DFT results

1. BiGeF$_7$ (No. 4): r²SCAN calculated E$_g$ (nonpolar reference) 5.24 eV
2. Sr$_8$PtSi$_2$O$_{14}$ (No. 5): r²SCAN calculated E$_g$ (nonpolar reference) 2.78 eV
3. ordered CdSe$_{0.25}$S$_{0.75}$ (No. 31): r2SCAN+rVV10 calculated E$_g$ (nonpolar reference) 1.21 eV
4. barium tetraborate (No. 31): r²SCAN calculated E$_g$ (nonpolar reference) 4.78 eV